Calculated properties

Task: estimate the PBEsol+DMFT result for CrW₂CN₂ (space group No. 5) (at p = 5 GPa).
Answer: electronic specific heat coefficient C_el/T 15.648 mJ/(mol K²)

Q: What does r2SCAN+rVV10 give for Ba₂OSe (space group No. 62)?
A: The lattice vibrational entropy at 50 K is 29.2 J/(mol K), the lattice vibrational entropy at 100 K is 69.6 J/(mol K), the lattice vibrational entropy at 200 K is 126.4 J/(mol K), the lattice vibrational entropy at 298 K is 163.2 J/(mol K), the lattice vibrational entropy at 600 K is 231.2 J/(mol K) and the lattice vibrational entropy at 1000 K is 281.6 J/(mol K).

Task: estimate the r2SCAN+U result for weberite-type Ba₂U₂O₇.
Answer: C_V at 50 K 62 J/(mol K), C_V at 100 K 125 J/(mol K), C_V at 200 K 201 J/(mol K), C_V at 298 K 233 J/(mol K), C_V at 600 K 262 J/(mol K) and C_V at 1000 K 270 J/(mol K)

Task: estimate the DFT-r2SCAN result for MnCoRhSi (space group No. 216).
Answer: distance to the convex hull 21 meV/atom, atomization energy per atom 5.11 eV/atom, DOS at E_F 0.23 per eV per atom, band value of the electronic specific heat coefficient 2.16 mJ/(mol K²) and ρ 8.35 g/cm3

Q: What does DFT-r2SCAN give for Li2Cu2F5 (space group P21/m)?
A: The distance to the convex hull is 80 meV/atom, the atomization energy per atom is 3.95 eV/atom, the DOS at E_F is 0.12 per eV per atom, the band value of the electronic specific heat coefficient is 2.61 mJ/(mol K²) and the ρ is 4.12 g/cm3.

Q: What does DFT-r2SCAN give for Li₂SrCu₂As₂ (space group No. 166)?
A: The distance to the convex hull is 0.0 meV/atom, the atomization energy per atom is 3.40 eV/atom, the DOS at E_F is 0.11 per eV per atom, the band value of the electronic specific heat coefficient is 1.75 mJ/(mol K²) and the ρ is 5.04 g/cm3.

Task: estimate the DFT-r2SCAN result for MnCo3Al2 (space group P4/mmm).
Answer: distance to the convex hull 28 meV/atom, atomization energy per atom 4.49 eV/atom, DOS at E_F 0.34 per eV per atom, band value of the electronic specific heat coefficient 4.80 mJ/(mol K²) and ρ 6.87 g/cm3

Q: What does DFT-r2SCAN give for Hf₄AlAs (space group No. 97)?
A: The distance to the convex hull is 0.0 meV/atom, the atomization energy per atom is 6.00 eV/atom, the DOS at E_F is 0.33 per eV per atom, the band value of the electronic specific heat coefficient is 4.68 mJ/(mol K²), the ρ is 11.64 g/cm3 and the E_form (SOC) is -0.681 eV/atom.

Task: estimate the PBEsol+DMFT result for MoAl₅ (space group No. 38).
Answer: electronic specific heat coefficient C_el/T 6.612 mJ/(mol K²)

Q: What does PBEsol+DMFT give for FeBe₃ (space group No. 123) (under uniaxial strain of +1.6% in the [110] direction, other dimensions fixed) (remark: not the ground state)?
A: The electronic specific heat coefficient C_el/T is 22.968 mJ/(mol K²).

Q: What does a learned potential, harmonic, on a structure that the potential relaxed and DFT didn't give for barium pyroarsenate (Ba2As2O7) (space group No. 2)?
A: The edge ratio ν_high/ν_low of the lowest-lying vibrational band gap predicted by an ML potential (1 for a gapless spectrum) is 1.08, the zero-point energy from a machine-learned potential is 67.4 meV/atom and the harmonic lattice entropy at 298 K from ML force field phonons is 261 J/(mol K).

Task: estimate the r2SCAN+rVV10 result for Ba5In2O2 (space group C2/m).
Answer: distance to the convex hull 61 meV/atom, atomization energy per atom 3.96 eV/atom, DOS at E_F 0.42 per eV per atom, band value of the electronic specific heat coefficient 9.00 mJ/(mol K²) and ρ 5.13 g/cm3

Task: estimate the PBEsol+DMFT at 600 K with a fixed double counting result for TaNiTe₂ (space group No. 53).
Answer: proportion of states on the magnetic ions at the poorer edge of the DMFT band gap, defined as 0 if the gap is absent or set by a broad band 0.00 % and electronic heat capacity coefficient by DMFT 4.68 mJ/(mol K²)

In experiments on AgBr (Fm-3m), the heat capacity is 52.38 J/(mol K) (298 K).
Q: What does DFT-r2SCAN give for bromargyrite (silver bromide) (AgBr)?
A: The C_V at 50 K is 34.0 J/(mol K), the C_V at 100 K is 44.8 J/(mol K), the C_V at 200 K is 48.4 J/(mol K), the C_V at 298 K is 49.2 J/(mol K), the C_V at 600 K is 49.8 J/(mol K) and the C_V at 1000 K is 49.8 J/(mol K).

Task: estimate the DFT-r2SCAN result for FeCoB₂ (space group No. 26).
Answer: distance to the convex hull 41 meV/atom, DOS at E_F 0.32 per eV per atom, band value of the electronic specific heat coefficient 3.00 mJ/(mol K²) and ρ 7.27 g/cm3

As measured, LaRu2 (Fd-3m) has a Sommerfeld coefficient of 51 mJ/(mol K²) (polycrystal).
Q: What does DFT-r2SCAN give for LaRu₂ (space group No. 194)?
A: The distance to the convex hull is 38 meV/atom, the atomization energy per atom is 5.63 eV/atom, the DOS at E_F is 0.90 per eV per atom, the band value of the electronic specific heat coefficient is 6.39 mJ/(mol K²) and the ρ is 10.03 g/cm3.

Task: estimate the DFT-r2SCAN result for Mg₁₄NbSn (space group No. 38).
Answer: distance to the convex hull 83 meV/atom, atomization energy per atom 2.07 eV/atom, DOS at E_F 0.39 per eV per atom, band value of the electronic specific heat coefficient 14.9 mJ/(mol K²), ρ 2.62 g/cm3 and E_form (SOC) 0.032 eV/atom

Task: estimate the DFT-r2SCAN result for RhAuAl₂ (space group No. 123).
Answer: distance to the convex hull 76 meV/atom, atomization energy per atom 4.72 eV/atom, DOS at E_F 0.35 per eV per atom, band value of the electronic specific heat coefficient 3.28 mJ/(mol K²), ρ 10.05 g/cm3 and E_form (SOC) -0.721 eV/atom

Task: estimate the DFT-r2SCAN result for MnGa (space group No. 141).
Answer: distance to the convex hull 27 meV/atom, atomization energy per atom 3.24 eV/atom, DOS at E_F 0.30 per eV per atom, band value of the electronic specific heat coefficient 1.40 mJ/(mol K²) and ρ 7.35 g/cm3

Q: What does DFT-r2SCAN give for Ba₇Mg₂Au₂ (space group No. 65)?
A: The distance to the convex hull is 76 meV/atom, the atomization energy per atom is 2.50 eV/atom, the DOS at E_F is 0.94 per eV per atom, the band value of the electronic specific heat coefficient is 24.4 mJ/(mol K²), the ρ is 4.51 g/cm3 and the E_form (SOC) is -0.271 eV/atom.

Q: What does DFT-r2SCAN give for La3MnIn3Ge2 (space group P-62m)?
A: The distance to the convex hull is 24 meV/atom, the atomization energy per atom is 4.04 eV/atom, the DOS at E_F is 0.35 per eV per atom, the band value of the electronic specific heat coefficient is 7.38 mJ/(mol K²) and the ρ is 7.04 g/cm3.

Task: estimate the DFT-r2SCAN result for Nb₆AlTe (space group No. 200).
Answer: lattice vibrational entropy at 50 K 18.4 J/(mol K), lattice vibrational entropy at 100 K 78.4 J/(mol K), lattice vibrational entropy at 200 K 184.8 J/(mol K), lattice vibrational entropy at 298 K 257.6 J/(mol K), lattice vibrational entropy at 600 K 392.8 J/(mol K) and lattice vibrational entropy at 1000 K 493.6 J/(mol K)

Q: What does DFT-r2SCAN give for chalcopyrite GaAlAs₂ (space group No. 122)?
A: The lattice vibrational entropy at 50 K is 11.2 J/(mol K), the lattice vibrational entropy at 100 K is 36.4 J/(mol K), the lattice vibrational entropy at 200 K is 83.2 J/(mol K), the lattice vibrational entropy at 298 K is 117.6 J/(mol K), the lattice vibrational entropy at 600 K is 183.6 J/(mol K) and the lattice vibrational entropy at 1000 K is 233.6 J/(mol K).

Task: estimate the DFT-r2SCAN result for Mn3Fe3Ge2 (space group P-6m2).
Answer: distance to the convex hull 96 meV/atom, atomization energy per atom 3.96 eV/atom, DOS at E_F 0.57 per eV per atom, band value of the electronic specific heat coefficient 10.64 mJ/(mol K²) and ρ 7.62 g/cm3

In the lab, Sm2O3 (phase not stated) shows a heat capacity of 116 J/(mol K).
Q: What does DFT-r2SCAN give for A-type samarium oxide (Sm2O3)?
A: The C_V at 50 K is 21.5 J/(mol K), the C_V at 100 K is 50.0 J/(mol K), the C_V at 200 K is 86.5 J/(mol K), the C_V at 298 K is 103.5 J/(mol K), the C_V at 600 K is 118.5 J/(mol K) and the C_V at 1000 K is 122.5 J/(mol K).

Q: What does DFT-r2SCAN give for SrTi(PO₄)₂ (space group No. 15)?
A: The C_V at 50 K is 31 J/(mol K), the C_V at 100 K is 82 J/(mol K), the C_V at 200 K is 154 J/(mol K), the C_V at 298 K is 197 J/(mol K), the C_V at 600 K is 259 J/(mol K) and the C_V at 1000 K is 283 J/(mol K).

Q: What does r2SCAN+rVV10 give for CaRhSb₂ (space group No. 160)?
A: The distance to the convex hull is 116 meV/atom, the atomization energy per atom is 4.12 eV/atom, the DOS at E_F is 0.39 per eV per atom, the band value of the electronic specific heat coefficient is 3.68 mJ/(mol K²), the ρ is 6.59 g/cm3 and the E_form (SOC) is -0.711 eV/atom.

Task: estimate the DFT-r2SCAN result for mercury pyroantimonate pyrochlore (Hg2Sb2O7).
Answer: lattice vibrational entropy at 50 K 25 J/(mol K), lattice vibrational entropy at 100 K 75 J/(mol K), lattice vibrational entropy at 200 K 169 J/(mol K), lattice vibrational entropy at 298 K 248 J/(mol K), lattice vibrational entropy at 600 K 414 J/(mol K) and lattice vibrational entropy at 1000 K 548 J/(mol K)

Task: estimate the PBEsol+DMFT result for Ti₂ZnN MAX phase ((0001)-plane biaxial strain: +2%).
Answer: electronic specific heat coefficient C_el/T 5.092 mJ/(mol K²)

Q: What does DFT-r2SCAN give for AgAuZn₄ (space group No. 12)?
A: The distance to the convex hull is 40 meV/atom, the atomization energy per atom is 2.13 eV/atom, the DOS at E_F is 0.21 per eV per atom, the band value of the electronic specific heat coefficient is 3.00 mJ/(mol K²), the ρ is 10.42 g/cm3 and the E_form (SOC) is -0.103 eV/atom.

Task: estimate the DFT-r2SCAN result for Ba₄PtGa₃ (space group No. 25).
Answer: distance to the convex hull 44 meV/atom, atomization energy per atom 3.36 eV/atom, DOS at E_F 0.98 per eV per atom, band value of the electronic specific heat coefficient 18.48 mJ/(mol K²), ρ 5.88 g/cm3 and E_form (SOC) -0.560 eV/atom

Q: What does DFT-r2SCAN give for Ir₂B₃ (space group No. 12)?
A: The distance to the convex hull is 105 meV/atom, the atomization energy per atom is 6.67 eV/atom, the DOS at E_F is 0.30 per eV per atom, the band value of the electronic specific heat coefficient is 3.55 mJ/(mol K²), the ρ is 13.73 g/cm3 and the E_form (SOC) is -0.092 eV/atom.